Computed values

Ce2 K2 Se5 [No. 64] was studied in r²SCAN+rVV10, where its unit cell volume (Z = 4) equals 1013 Å³. ilmenite CdSnO3 was studied in DFT (PBEsol), where its unit cell volume (hexagonal axes) equals 389.3 Å³ and its number of atoms in the cell equals 30. Within DFT (PBEsol), O4 Ta1 Yb1 [No. 141] is found to have a unit cell volume of 333.4 Å³ and a number of atoms in the cell of 24. Within r²SCAN+rVV10, BaAgBi [P63/mmc] is found to have a unit cell volume of 196.1 Å³ and a number of atoms in the cell of 6.